formula  space group  functional  result
rhombohedral scandium gallium tungsten oxide (Sc3Ga3WO12)  R3  optB86b-vdW  unit cell volume (hexagonal axes, 57 atoms) 623.1 Å³
tetragonal copper aluminium ditelluride  I-42d  r2SCAN meta-GGA  unit cell volume (Z = 4) 438.3 Å³
Sn2Ge3SeTe4  Imm2  HSE06 hybrid DFT  unit cell volume 576.7 Å³; number of atoms in the cell 20
CsK  Fm-3m  DFT (PBE)  unit cell volume (8 atoms) 835.9 Å³
orthorhombic zinc cadmium indium sulfide (Zn2Cd3In2S8)  F222  PET-OMAD-S (machine-learned potential)  unit cell volume 1408 Å³; number of formula units Z 4
K4BeBi2  R-3m  r2SCAN meta-GGA  unit cell volume (hexagonal axes) 892.3 Å³; number of formula units Z 3
rhombohedral lithium tantalum oxide (Li7TaO6)  R3  r2SCAN meta-GGA  unit cell volume (hexagonal axes) 385.6 Å³; number of atoms in the cell 42
trigonal nickel cobalt germanide (Ni2Co3Ge)  P-3m1  DFT (PBEsol)  unit cell volume (Z = 1) 64.59 Å³